Simulation summary

## hafnium zirconium sulfide (HfZr₂S) (P6̄m2)
r2SCAN meta-GGA results
magnetic moment: 0.00 μB/formula unit

## bismuth zirconium oxide (Bi₅Zr₂O₁₂) (C2/m)
r2SCAN+rVV10 results
remark: the magnetic order is undecided
M_tot: 0.94 μB per formula unit